Calculated properties

Crystal; Space group; Case; Method; Remark; Result
Rh2SrH8; No. 65; -; r2SCAN meta-GGA; -; mean atomic volume 8 Å3/atom
BiTlK2; No. 57; -; r²SCAN+rVV10; -; "average volume of potassium atoms by Bader partitioning 24.5 Å³; average volume of thallium atoms by Bader partitioning 42.3 Å³; average volume of bismuth atoms by Bader partitioning 58.8 Å³"
Cr6YP4; No. 187; -; r2SCAN meta-GGA; -; (ρλ)_max (worst transport axis) 58.4 ×10⁻¹⁶ Ω m²
UPtNaS3; No. 63; -; r2SCAN meta-GGA; -; "average net Bader charge per Na atom 0.88 e; average net Bader charge per Pt atom -0.24 e; average net Bader charge per U atom 2.07 e; average net Bader charge per S atom -0.90 e"
(10-1)-oriented GaLa2N3 surface; No. 15; LaGa termination above LaN2; r2SCAN meta-GGA; -; azimuthally averaged tensile surface stress 0.7 N/m
Ti2Al0.75Ga0.25C; P63/mmc; random alloy; r2SCAN meta-GGA; -; "enthalpy of mixing 2.3 meV atom⁻¹; interaction parameter of mixing Ω_mix 0.049 eV per shared site; crystal density 4.38 g cm⁻³; excess volume relative to Vegard's law 0.0 %"
AuCoCaSi2; No. 119; -; HSE06 hybrid DFT; -; net magnetic moment μ 0.4 μB/atom
Ga2AuLa8; No. 12; -; r2SCAN meta-GGA; -; "color coordinate L* 84; CIE 1976 a* coordinate 0.00; CIE 1976 b* coordinate 0.00; metric chroma C*_ab 0.00"
AlB2-type zirconium diboride; -; Co_Zr defect, 1 in every 8 substituted; r²SCAN+rVV10; -; "density of states N(E) averaged over approximately E_F ± 0.4 eV 0.168 states/eV per atom; degree of spin polarisation around E_F -17.93 %; total magnetic moment per cell 2.735 Bohr magnetons; highest spin moment of any atom 2.138 Bohr magnetons"
Cs3MnO3; P-1; -; r²SCAN+U; -; "stiffness coefficient c24 -9.0 GPa; stiffness coefficient c25 3.3 GPa; stiffness coefficient c26 2.5 GPa; stiffness coefficient c34 -9.7 GPa; stiffness coefficient c35 3.3 GPa; stiffness coefficient c36 0.2 GPa"
CdGaSbS; R3m; -; r²SCAN+SOC; The undoped crystal's own electrons and holes change the coefficient by 10 μV/K or more up to 10¹⁸ per cm³ at 600 K and up to 10¹⁹ at 900 K, and the second set's often at heavier doping and lower temperature too. Those values hang on the gap, and on giving electrons and holes the same relaxation time. r2SCAN usually makes a gap too narrow. HSE06 gives these bands a gap of 0.68 eV; "σ_a/τ (undoped, 300 K) 0.00077 ×10¹⁸ per Ω m s; σ_a/τ (undoped, 600 K) 0.067 ×10¹⁸ per Ω m s; σ_a/τ (undoped, 900 K) 0.38 ×10¹⁸ per Ω m s; undoped conductivity σ along lattice vector c divided by scattering time τ at 300 K 0.00046 ×10¹⁸ per Ω m s; undoped conductivity σ along lattice vector c divided by scattering time τ at 600 K 0.047 ×10¹⁸ per Ω m s; undoped conductivity σ along lattice vector c divided by scattering time τ at 900 K 0.29 ×10¹⁸ per Ω m s"
C2H6Mg; No. 14; -; r2SCAN meta-GGA; -; computed smallest direct gap 3.010 eV
(01-15)-oriented palmierite-type Nb2Ba3O8 surface; -; O termination above 2 O, from the bulk band edges; HSE06 hybrid DFT; -; surface IP 7.2 eV
Tl4CaCdO8; R3m; -; r2SCAN meta-GGA; -; "average volume of thallium atoms by Bader partitioning 17.2 Å³; average volume of calcium atoms by Bader partitioning 13.9 Å³; average volume of cadmium atoms by Bader partitioning 14.3 Å³; average volume of oxygen atoms by Bader partitioning 14.8 Å³"
ScCrO4; I41/amd; (100) surface, ending in O over ScCrO2; r2SCAN meta-GGA; -; local moment on the chromium atoms nearest the surface 0.63 Bohr magnetons
Li2Rb2TeSe; No. 99; -; r²SCAN+rVV10; -; "nearest-neighbour Li–Se distance 2.72 Å; nearest-neighbour Li–Te distance 2.82 Å; nearest-neighbour Rb–Li distance 3.42 Å; nearest-neighbour Rb–Se distance 3.54 Å"